Calculations on KGeAs (P63mc) with r2SCAN+rVV10 shifted to the HSE06 gap yield a calculated blueshift of the absorption onset from the bandgap of 0.30 eV, a direct absorption onset at α = 10 μm⁻¹ of 2.28 eV, a 589 nm absorption coefficient due to k-conserving transitions of 7.8 per μm and a maximum theoretical PV efficiency for a 0.5-micrometer-thick absorber (direct absorption only) of 22.9 %.

Calculations on Li3Rh2US6 (C2/m) with r2SCAN shifted to the HSE06 gap yield a calculated blueshift of the absorption onset from the bandgap of 0.24 eV, a direct absorption onset at α = 10 μm⁻¹ of 0.98 eV and a maximum theoretical PV efficiency for a 0.5-micrometer-thick absorber (direct absorption only) of 8.9 %.